Computed values

Compound & Space group & Functional & Remark & Result \\
\hline
LaZnNS & P3m1 & r2SCAN+rVV10 & - & unit cell volume (4 atoms) 77.36 Å³; volume per atom 19.34 Å³ \\
KAg2BN2 & I4/mmm & PET-OMat-S (machine-learned potential) & - & volume of the unit cell (Z = 2) 186.0 Å³ \\
Au (gold) & Fm-3m & r2SCAN & - & conventional cell volume 70.22 Å³; number of atoms in the cell 4 \\
Cs4OBr2 & I4/mmm & r2SCAN & - & unit cell volume (14 atoms) 604.9 Å³ \\
CaSrNF & R3m & PET-MAD-S 1.6 (machine-learned potential) & - & unit cell volume (hexagonal axes, 12 atoms) 211.2 Å³ \\
LiAlO2 (lithium aluminium oxide) & P3m1 & rigid-ion Morse (force field) & - & cell volume 38.72 Å³; number of atoms in the cell 4 \\
BiSbTe3 & R3m & LDA & - & unit cell volume (hexagonal axes) 471.8 Å³; number of formula units Z 3 \\
ordered PbCdSn2Te0.5S3.5 & Cm & PBEsol & - & volume of the unit cell (32 atoms) 789.8 Å³ \\
CdZn4Te4S & I-4 & PBEsol & - & conventional cell volume 539.0 Å³; number of formula units Z 2 \\
Bi6Se5 & C2/m & PET-MAD-S 1.6 (machine-learned potential) & - & volume of the unit cell (Z = 2) 659.2 Å³; volume per atom 29.96 Å³ \\
SrYZn & I4/mmm & PBEsol & - & cell volume 368.6 Å³; number of formula units Z 4 \\
Hf3ZrC4 & Pm-3m & MACE-MPA-0 (machine-learned potential) & - & conventional cell volume 101.9 Å³; number of formula units Z 1 \\
FrK2Cu3As2 & R-3m & r2SCAN+rVV10 & - & volume of the unit cell (hexagonal axes) 618.5 Å³; number of formula units Z 3; volume per atom 25.77 Å³ \\
InGa4BSb6 & P3m1 & r2SCAN & - & cell volume V 336.7 Å³; number of atoms in the cell 12 \\
PdPt2Co3O6 & C2/m & PBEsol & - & unit cell volume (24 atoms) 241.9 Å³ \\
Lu4(CN2)3Cl6 & C2 & PBE & - & unit cell volume (38 atoms) 868.7 Å³; volume per atom 22.86 Å³ \\
Li2ZnSnS4 & Pmn2_1 & r2SCAN & - & volume of the unit cell 341.1 Å³; number of formula units Z 2 \\
Ag4In & R-3m & r2SCAN & - & volume of the conventional unit cell (hexagonal axes, 15 atoms) 278.8 Å³ \\
CuTi2Sb3 & P-4m2 & r2SCAN & - & cell volume V 118.5 Å³; number of atoms in the cell 6 \\
C5H7Br2N5 & Pnma & HSE06+D3 & - & unit cell volume (76 atoms) 900.2 Å³ \\
CoCu2Al4 & R-3m & EAM (force field) & doubtful: it relaxed to a cell whose proportions differ from the given one's by over 8% & cell volume V (hexagonal axes, 21 atoms) 305.0 Å³ \\
InAl6Sb3As4 & C2/m & HSEsol & - & unit cell volume 574.9 Å³; number of atoms in the cell 28; volume per atom 20.53 Å³ \\
HgF (dimercury difluoride) & I4/mmm & RPBE & - & unit cell volume (8 atoms) 203.7 Å³ \\
V7Co & I4/mmm & PBEsol & - & unit cell volume 198.9 Å³; number of atoms in the cell 16 \\